Simulation summary

## gamma-MnS
r²SCAN results
total spin moment: 0.00 μB/formula unit

## AlB2-type CrB2 (P6/mmm)
GGA-PBEsol results
remark: other calculations of this phase find no net moment
total spin moment: 0.66 μB/formula unit